{"formula": "TaNbCo4", "sg": "F-43m", "case": "1 + 1 superlattice", "xc": "PBEsol", "formation energy [eV/atom]": -0.23}
{"formula": "cubic ZrCu2Hg", "sg": "No. 225", "case": "fixed ZrCu2Zn cell", "xc": "PBEsol", "computed band gap [eV]": 0.00}